Calculated properties

With r2SCAN+rVV10, we obtain for Mg3SnTe4 in I-42m (remark: elastically unstable) an elastic stiffness C11 of 40.9 GPa, an elastic stiffness C12 of 31.6 GPa, an elastic stiffness C13 of 31.9 GPa, an elastic stiffness C33 of 40.5 GPa, an elastic stiffness C44 of -7.1 GPa and an elastic stiffness C66 of 3.5 GPa.
Calculations on O migration by the interstitial mechanism in SiGe in F-43m (ordered zinc-blende, charge 0) with HSE06 (remark: The final single points moved r2SCAN's barrier by -0.16 eV, so it depends on the k-points, or on which electronic state a run finds) yield a three-dimensional migration energy of 2.30 eV.